{"compound": "intermetallic Ca5Cu2Cd", "space_group": "I4/mcm", "method": "PET-MAD corrected by r2SCAN, by thermodynamic integration", "ΔH_fus (DFT-corrected potential) [kJ/mol]": 74.4, "ΔV/V on melting (DFT-corrected MLIP) [%]": 5.6, "melting temperature T_m [K]": 744}